Calculated properties

Q: What does r2SCAN give for MoSe (space group P63/m)?
A: The ΔE_f is -0.50 eV per atom.
Experimentally, Mo6Se6 (phase not stated) has a formation enthalpy of -478.4 kJ/mol (298 K, fluorine combustion calorimetry).

Task: estimate the r2SCAN result for amorphous Ge0.29Sb0.31Te0.27Se0.13 (remark: a learned potential made the glass).
Answer: dielectric constant κ (static) 32.168